Q: What does r2SCAN+SOC give for holes in Be1 Cd1 Te2 (space group Cm, No. 8)?
A: The Seebeck coefficient (1e+18 cm⁻³ doping, 900 K) is 584 uV/K, the Seebeck coefficient (1e+19 cm⁻³ doping, 900 K) is 389 uV/K, the Seebeck coefficient (1e+20 cm⁻³ doping, 900 K) is 213 uV/K and the Seebeck coefficient (1e+21 cm⁻³ doping, 900 K) is 89 uV/K.

Q: What does r2SCAN+rVV10 give for Cs3 S6 Tb2 U1 (space group C2/m, No. 12) (remark: 4f levels left out)?
A: The N(E_F) including spin-orbit coupling is 0.13 per eV per atom.

Task: estimate the DFT (r2SCAN) result for B1 Ru4 (space group P63/mmc, No. 194).
Answer: ΔH_f -0.08 eV atom⁻¹

Task: estimate the r2SCAN+U result for As4 Co3 O16 Zn3 (space group P21/c, No. 14).
Answer: atomic volume 12.3 Å3/atom

Q: What does DFT (r2SCAN) give for Ca2 Cu5 N3 (space group P4/mmm, No. 123)?
A: The ΔH_f is -0.25 eV atom⁻¹.

Task: estimate the r2SCAN+rVV10 result for a-Si0.69Al0.25La0.06OxNy (N/(N+O) = 0.55) (remark: a learned potential made the glass).
Answer: ρ 3.174 g cm⁻³, E-modulus 163.402 GPa, avg. CN of cations 4.248, average distance between bonded atoms 1.833 Å and formation energy E_f -1.957 eV atom⁻¹

Q: What does r2SCAN with HSE06 band edges give for the Pt2Ga3–CdS(000-1) interface (remark: this method failed its lab check)?
A: The E_c − E_F at the interface is -0.14 eV and the E_F − E_v at the interface is 2.30 eV.

Task: estimate the DFT (r2SCAN) result for Mg5Pt6Ga (space group Immm).
Answer: stiffness matrix element C44 84.7 GPa, stiffness matrix element C55 101 GPa and stiffness matrix element C66 84.7 GPa

Task: estimate the r2SCAN+U result for RbUMoO6 (space group Imma).
Answer: net spin moment 0.11 μB/atom

Task: estimate the DFT (r2SCAN) result for Ca1 Rh2 Y1 (space group P4/mmm, No. 123).
Answer: ΔH_f -0.63 eV atom⁻¹

Q: What does MACE-MPA-0 (machine-learned potential) give for HfNi6Al (space group P-6m2)?
A: The VRH shear modulus G is 62.66 GPa, the polycrystalline Young's modulus (Hill) is 167.0 GPa, the elastic stiffness constant C11 is 257.4 GPa, the elastic stiffness constant C12 is 137.3 GPa, the elastic stiffness constant C13 is 105.0 GPa and the elastic stiffness constant C33 is 290.5 GPa.

Task: estimate the DFT (r2SCAN) result for cubic Gd2Ge2O7 (at 600 K).
Answer: third-order anharmonic force in classically sampled thermal configurations as a percent of the harmonic force 17, four-phonon scattering as a percentage of all scattering of heat-carrying phonons 17 and 100 × κ_C/(κ_P + κ_C) 25